crystal  symmetry  theory  volume of the unit cell (Z = 4) [Å³]  volume per atom [Å³]
Bi2SiO5  Cmc21  r²SCAN  446.7  13.96